Q: What does the study of adsorption in HSE06 (starting from r²SCAN's structures) give for a (0001)-oriented surface of Ta16CuGe4C8Se8 (R3m, #160) (remark: on one of two sides that nearly tie)?
A: The adsorption energy of O by HSE06 is 2.92 eV.